Calculated properties

Crystal; Symmetry; Case; Theory; Remark; Result
IrGaCa₂O₆; C2/m, No. 12; -; r²SCAN; -; "elastic stiffness constant C44 50.4 GPa; elastic stiffness constant C55 89.7 GPa; elastic stiffness constant C66 56.7 GPa; elastic stiffness constant C15 -15.3 GPa; elastic stiffness constant C25 -14.0 GPa; elastic stiffness constant C35 -8.5 GPa"
LiGeBO₄; I4̄, No. 82; Be replacing B; r2SCAN with HSE06 band edges; further charges may be stable; PL FWHM (300 K, electron capture, initial charge 0) 0.80 eV
Ca3Cu3(PO4)4; P21/c; -; r²SCAN; -; elastic stiffness constant C46 -4.0 GPa
WYSr₂O₆; P2₁/c, No. 14; -; r2SCAN+U; -; "Curie point Tc 6.3 K; mean-field ordering temperature 13 K; TCW 13 K; bandwidth of the spin-wave dispersion 22 meV"
CaPtO2; P4/mbm; -; r²SCAN; -; average volume per atom 14 Å^3/atom
LiBa₂AlB₂F₁₄; R3, No. 146; (0001)-oriented surface; r²SCAN; -; surface formation energy 0.3 J/m²
Mo₅NbTiTa; I4mm, No. 107; -; r²SCAN; -; E_f -0.1 eV per atom
IrRuO₄; Cmmm, No. 65; -; r²SCAN; -; magnetic moment 0.0 μB per atom
Au₄Pd₅Ti; C2/m, No. 12; -; r²SCAN; -; "Ti 3d PDOS at EF (states/eV/Ti atom) 1.11; Pd 4d PDOS at EF (states/eV/Pd atom) 0.31; Au 5d PDOS at EF (states/eV/Au atom) 0.10"
V₂NpTl₃S₆; C2/m, No. 12; -; r²SCAN; -; magnetic moment 0.7 μB per atom
ReCeH₉; P6₃/mmc, No. 194; -; r²SCAN; -; density of states at the Fermi level with spin-orbit coupling 0.23 per eV per atom
In₂Ti₆H; Fm3̄m, No. 225; -; r²SCAN; -; "absorption cross section per particle volume (C_abs/V) for a small sphere immersed in water, 400 to 700 nm 17 μm²/μm³; absorption cross section per particle volume (C_abs/V) for a small sphere immersed in water, 700 to 1350 nm 5.1 μm²/μm³"